* Sc₅Se₄S₂ (space group C2/m, No. 12): r2SCAN width of the clear window above the lowest plasmon 0.00 eV, width of the hyperbolic range of photon energy 0.00 eV, chroma C* 20, lightness L* 41, redness a* 8, yellowness b* -18